First-principles data

compound; symmetry; case; functional; result
Ca4RhAg2; R-3m; -; r2SCAN; calculated electronic band gap 0.0 eV
Sm4Ge3S12; R3c; at 300 kelvin; r2SCAN; "third-order anharmonic force in classically sampled thermal configurations as a percent of the harmonic force 17; four-phonon share of heat-carrying phonon scattering in per cent 20; percentage of lattice thermal conductivity from wave-like tunnelling 46"
Sr3LaMg4; P4/mmm; -; r2SCAN; "Re ε_r at 633 nm wavelength -4.6; absorptive part ε_2 of the complex permittivity for 633 nm light 11"
Na5SnP3; P21/c; -; r2SCAN; "energy above the convex hull 0.0 meV per atom; cohesive energy per atom 2.59 eV per atom; calculated density 2.66 g/cc; formation energy with SOC -0.499 eV per atom"